Within DFT-r2SCAN, C on Si's site next to Ti on Si's site in beta-Si3N4 (P63/m) is found to have a lowest energy found relative to the nearest-neighbour configuration for defects 3.89 Å apart in charge state 0 of 0.37 eV. A strontium–titanium defect pair ($\mathrm{Sr_{Zr}}$–$\mathrm{Ti_{Zr}}$) in monoclinic zirconium dioxide (P2$_1$/c) was studied in DFT-r2SCAN, where its lowest energy found relative to the nearest-neighbour configuration for defects 4.56 Å apart in charge state -2 equals 0.41 eV. Within DFT-r2SCAN, an aluminum–chlorine defect pair ($\mathrm{Al_{Si}}$–$\mathrm{Cl_{C}}$) in 4H-silicon carbide is found to have a lowest energy found relative to the nearest-neighbour configuration for defects 3.15 Å apart in charge state +2 of 0.50 eV, a lowest energy found relative to the nearest-neighbour configuration for defects 3.61 Å apart in charge state +2 of 0.81 eV and a lowest energy found relative to the nearest-neighbour configuration for defects 4.4 Å apart in charge state +2 of 0.94 eV.